Simulation summary

crystal; symmetry; case; theory; remark; result
karelianite (V₂O₃); -; -; DFT (LDA); -; net magnetization 0.49 μB/atom
(130)-oriented orthorhombic Zr₄GaN₂ surface; Cmcm; -; DFT-r2SCAN; -; specific surface energy 1.68 J/m2
tetragonal ScPd₅Ge; P4/mmm; -; DFT-r2SCAN; -; "mean Bader charge on scandium atoms 1.67 e; mean Bader charge on palladium atoms -0.43 e; mean Bader charge on germanium atoms 0.50 e"
orthorhombic TiPd₆In₅; Cmmm; -; DFT-r2SCAN; -; product of resistivity and electron mean free path along the least favourable axis 28.3 ×10⁻¹⁶ Ω m²
amorphous La2Si2O7; -; interstitial C, mean over sites; DFT-HSE06; "this method missed its lab check; a learned potential made the glass"; "E_vert(-4→-3) referenced to the valence band maximum 2.70 eV; vertical charge transition level below the CBM, charge -4 to -3 3.13 eV"
orthorhombic MgZrN₂; Pnma; -; DFT-r2SCAN; -; "largest phonon frequency in the Brillouin zone 769 1/cm; frequency of the highest longitudinal optical (LO) mode at the Γ point 769 1/cm; mean phonon frequency 385 1/cm; TD derived from the average phonon frequency 739 K; widest gap in the phonon density of states 24 1/cm; zero-point energy correction 71.6 meV atom⁻¹"
hexagonal ordered ZnTe₀.₂₅S₀.₇₅; P6₃mc; -; PET-OMat-S (machine-learned potential); -; θD^el 293.4 K
K2PbIn2O6; C2/m; -; r²SCAN with spin–orbit coupling; -; "valence-band spin-splitting energy 0.00 meV; α (VB spin splitting) 0.00 eV Å; spin splitting of the conduction band 0.00 meV; k-linear conduction-band spin-splitting coefficient 0.00 eV Å"
(210)-oriented cubic Zr₃TaC₄ surface; Pm3̄m; ZrTaC₂ termination above Zr₂C₂; DFT-r2SCAN; -; vacuum work function 3.40 eV
cubic CaLaCuZn; F4̄3m; -; DFT-r2SCAN; -; "5d orbital population per La atom (occupied states) 3.1; EF-referenced center of mass of the occupied La 5d partial DOS -1.55 eV; 4f orbital population per La atom (occupied states) 0.1; EF-referenced center of mass of the occupied La 4f partial DOS -1.12 eV; 3d orbital population per Cu atom (occupied states) 9.8; EF-referenced center of mass of the occupied Cu 3d partial DOS -2.74 eV"
InP(110)/ZnGeAs₂(101); -; -; r²SCAN+rVV10 with HSE06 band edges; -; "valence-band offset (InP minus ZnGeAs₂) -0.48 eV; conduction-band offset (InP minus ZnGeAs₂) -0.11 eV"
monoclinic IrV₂S₄; C2/m; -; r²SCAN with spin–orbit coupling; -; "MAE per unit volume 1.39 MJ/m³; magnetic anisotropy ΔE 0.49 meV per magnetic atom"
M'-YTaO4; P2/c; Y vacancy; r²SCAN with HSE06 band edges; -; emission bandwidth at 300 K for electron capture by a center of charge -2 0.77 eV
monoclinic Ba₂N₂S; C2/c; -; r²SCAN+rVV10; -; "absolute value of eQV_zz/h at the nitrogen nucleus 0.758 MHz; highest-frequency N NQR line 0.623 MHz; Vzz(S) -0.39 ×10²¹ V/m²; EFG asymmetry (S) 0.80; absolute value of eQV_zz/h at the sulfur nucleus 0.659 MHz; highest-frequency S NQR line 0.363 MHz"
Na2ThBr6; Pnnm; -; r²SCAN+rVV10; -; "mean Bader basin volume V_Bader of Na 9.5 Å^3; mean Bader basin volume V_Bader of Th 21.2 Å^3; mean Bader basin volume V_Bader of Br 42.1 Å^3"
HfCoGe; Pnma; +0.5% uniaxial strain along [010]; PET-OMAD-S (machine-learned potential); -; atomic volume 14.7 Å³/atom